DFT results

[r2SCAN] RbFe2As2 [I4/mmm]: unit-cell volume (Z = 2) = 228.3 Å³
[r2SCAN] Pm6CuS5 [C2/m]: unit-cell volume (24 atoms) = 563.3 Å³
[r2SCAN] hexagonal AcZr2N3 [No. 186]: unit-cell volume (Z = 2) = 171.4 Å³
[optB86b-vdW] monoclinic Sr3HgIn8I32 [No. 12]: unit-cell volume (Z = 2) = 3861 Å³
[PBEsol] trigonal U2AsN2 [No. 164]: unit-cell volume (5 atoms) = 82.05 Å³, volume per atom = 16.41 Å³
[r2SCAN] rhombohedral InLaPd2 [No. 166]: unit-cell volume (hexagonal axes, 12 atoms) = 268.3 Å³
[rVV10] triclinic C9H7N5 [No. 2]: unit-cell volume = 417.8 Å³, number of formula units Z = 2
[PET-OMat-S (machine-learned potential)] Mn2FeAs [F-43m]: unit-cell volume = 186.7 Å³, number of atoms in the cell = 16, volume per atom = 11.67 Å³
[r²SCAN+U] rhombohedral Ni4Fe2O11 [No. 160]: unit-cell volume (hexagonal axes, Z = 3) = 548.2 Å³, volume per atom = 10.75 Å³
[PBE] monoclinic CoNiAl [No. 8]: unit-cell volume (Z = 4) = 139.7 Å³
[MACE-MPA-0 (machine-learned potential)] tetragonal SrPd2As4 [No. 139]: unit-cell volume = 334.3 Å³, number of formula units Z = 2
[r2SCAN] hexagonal Zr4PtB6 [No. 187]: unit-cell volume = 130.3 Å³, number of atoms in the cell = 11
[LDA] rhombohedral Cs3RbO2 [No. 166]: unit-cell volume (hexagonal axes) = 1073 Å³, number of formula units Z = 6
[r²SCAN+rVV10] TlTeF5 [Pnma]: unit-cell volume = 466.5 Å³, number of atoms in the cell = 28
[PBE+U] monoclinic CsFe2P6O18 [No. 8]: unit-cell volume (54 atoms) = 851.0 Å³
[r²SCAN+U] monoclinic SrCoPuO5 [No. 15]: unit-cell volume = 486.7 Å³, number of formula units Z = 4, volume per atom = 15.21 Å³
[PBEsol] trigonal Sr3GeSe [No. 156]: unit-cell volume = 168.6 Å³, number of formula units Z = 1
[r2SCAN] monoclinic WSbO5F [No. 9]: unit-cell volume = 546.9 Å³, number of atoms in the cell = 32
[rVV10] monoclinic Ge4I5Br3 [No. 8]: unit-cell volume = 821.1 Å³, number of formula units Z = 2
[vdW-DF-cx] orthorhombic WMoN2 [No. 25]: unit-cell volume = 40.56 Å³, number of formula units Z = 1, volume per atom = 10.14 Å³
[PET-OMAD-S (machine-learned potential)] SnGeO4 [P2/c]: unit-cell volume = 126.2 Å³, number of atoms in the cell = 12
[PBE] B1 zirconium nitride: unit-cell volume = 97.04 Å³, number of formula units Z = 4
[PBEsol] hexagonal CaMg9FeCo [No. 187]: unit-cell volume (12 atoms) = 250.6 Å³
[r2SCAN] trigonal Sr3S2Se [No. 164]: unit-cell volume = 171.9 Å³, number of formula units Z = 1